LaCoAl6 [No. 123] | r2SCAN+rVV10 | cell volume (Z = 1): 147.2 Å³
Cu2NiSe3 [P-6m2] | PBE | cell volume (Z = 2): 239.8 Å³
ZrNbAl4 [No. 216] | r²SCAN | unit cell volume: 399.1 Å³ | number of atoms in the cell: 24
Y3PtSe2 [Fddd] | r²SCAN | unit cell volume (Z = 16): 2365 Å³
MoAl5 [No. 182] | PET-OMAD-S (machine-learned potential) | cell volume V: 181.5 Å³ | number of atoms in the cell: 12 | volume per atom: 15.13 Å³
Fe2Ir3Zn [P4/mmm] | PET-OMat-S (machine-learned potential) | conventional cell volume: 78.59 Å³ | number of atoms in the cell: 6
Ag5Hf2F13 [No. 12] | r2SCAN+rVV10 | volume of the unit cell (Z = 2): 568.4 Å³
LaPd4Zn [F-43m] | PBEsol | unit cell volume: 423.4 Å³ | number of atoms in the cell: 24
Y2TiNiCu2Al3 [No. 38] | r2SCAN+rVV10 | unit cell volume: 309.5 Å³ | number of atoms in the cell: 18 | volume per atom: 17.19 Å³
MgAu2SiS4 [No. 121] | LDA | unit cell volume (16 atoms): 328.5 Å³
C4H12F4O2Se2Sn2 [No. 2] | r2SCAN+D3(BJ)-ATM | unit cell volume (Z = 1): 308.4 Å³
Hg3STe2 [No. 5] | PBEsol | unit cell volume (Z = 2): 337.1 Å³